tetragonal CoNiAl2 [P4/mmm]
functional: DFT-PBEsol
net spin moment: 0.1 Bohr magnetons per atom

trigonal NbSi2 [P3212], neutral silicon on the niobium site, 27-atom cell
functional: LAK
density of states within about 0.4 eV of the Fermi energy: 0.287 states/eV per atom